[time-dependent r²SCAN] W5Ir2B14 (Cmcm): main peak of electron energy loss by TDDFT = 26.3 eV